Calculated properties

Task: estimate the GFN1-xTB (tight binding) result for Be$_{5}$Se$_{2}$Te$_{3}$ [I$\bar{4}$m2] (P = 12 GPa).
Answer: mean atomic volume 17.7 Å3/atom

Q: What does r2SCAN+U+rVV10 give for FeBr$_{3}$ [R$\bar{3}$]?
A: The avg. Bader charge (Fe) is 1.47 e and the avg. Bader charge (Br) is -0.49 e.

Task: estimate the HSE result for K2SmBiSe4 [P2/m] (remark: 4f levels left out).
Answer: calculated E$_{g}$ 2.51 eV

Q: What does r2SCAN+rVV10 give for Sr2CeNpAs4 [P2/m]?
A: The avg. Bader charge (Sr) is 1.43 e, the avg. Bader charge (Ce) is 1.67 e, the avg. Bader charge (Np) is 1.70 e and the avg. Bader charge (As) is -1.55 e.

Task: estimate the r²SCAN result for YPS [Pnma].
Answer: mean atomic volume 20.0 Å3/atom

Task: estimate the r2SCAN shifted to the HSE06 gap result for monoclinic Li$_{3}$In$_{2}$P$_{3}$O$_{12}$.
Answer: energy at which direct absorption first reaches 1 per micrometre 6.71 eV, calculated absorption threshold measured from the band-gap energy 0.85 eV, energy at which direct absorption first reaches 10 per micrometre 7.35 eV, direct optical absorption coefficient α at λ = 589 nm 0.00 per μm and ideal PCE at 0.5 μm absorber thickness (direct transitions only) 0.0 %

Q: What does r²SCAN give for Ga$_{7}$NiLa$_{2}$ [I4$_{1}$md]?
A: The real permittivity ε′ at 633 nm is 0.05 and the ε″(633 nm) is 25.

Task: estimate the HSE result for the (10-10) surface of Y2ZrN3 [P-3m1] (8.7 Å film) (remark: doubtful: it includes the strain energy of another functional's geometry).
Answer: surface energy γ 2.30 J/m²

Q: What does BEEF-vdW give for the $\mathrm{Sb_{P}}$ defect in IrBaP [P2$_{1}$3] (substituted fraction x = 1/16)?
A: The average DOS within approximately ±0.4 eV of the Fermi level is 0.320 states/eV per atom.

Task: estimate the HSE result for C13H14Cl2N2Pb [P21/m].
Answer: calculated monolayer bandgap E$_{g}$ 3.63 eV

Task: estimate the r²SCAN result for SrNi3Zn2 [P6/mmm].
Answer: CIE 1976 lightness 80, redness (a*) 3, yellowness (b*) 13 and C* (CIELAB color) 13

Task: estimate the the study of doping limits (r2SCAN, against HSE06's band edges) result for CdCN$_{2}$ [R$\bar{3}$m].
Answer: n-type doping limit below the conduction band minimum 1.03 eV and p-type doping limit relative to the valence band maximum 0.54 eV